Calculated properties

Task: estimate the r2SCAN result for Pt2PdSb2 in R-3m, No. 166.
Answer: DOS at EF with SOC 0.36 per eV per atom